{"formula": "ScAsO3", "sg": "No. 160", "xc": "r2SCAN", "unit cell volume (hexagonal axes) [Å³]": 218.7, "number of atoms in the cell": 15}
{"formula": "AmCrCaO4", "sg": "No. 2", "xc": "r2SCAN+U", "cell volume (14 atoms) [Å³]": 175.1}
{"formula": "YAsO3", "sg": "No. 160", "xc": "SCAN+rVV10", "cell volume V (hexagonal axes) [Å³]": 256.7, "number of formula units Z": 3, "volume per atom [Å³]": 17.11}
{"formula": "SnGaCa2N3", "sg": "No. 14", "xc": "r2SCAN", "cell volume V (28 atoms) [Å³]": 417.8}
{"formula": "AlZnAsS", "sg": "No. 160", "xc": "HSE06", "unit cell volume (hexagonal axes, 12 atoms) [Å³]": 258.0}
{"formula": "Sr3Ra3Sb2N2", "sg": "No. 194", "xc": "r2SCAN+rVV10", "unit-cell volume (20 atoms) [Å³]": 628.6}
{"formula": "AlZn3", "sg": "No. 166", "xc": "r2SCAN", "unit cell volume (hexagonal axes, 12 atoms) [Å³]": 177.8, "volume per atom [Å³]": 14.82}
{"formula": "Pb3La", "sg": "No. 221", "xc": "PBEsol", "unit cell volume (Z = 1) [Å³]": 115.8}